Y$_6$SbS$_4$ (C2/m, #12) by r2SCAN meta-GGA -> net moment 0.00 μB per formula unit
RbLiHfTe3 (P21/m) by r2SCAN+rVV10 -> total magnetic moment 0.00 μB per formula unit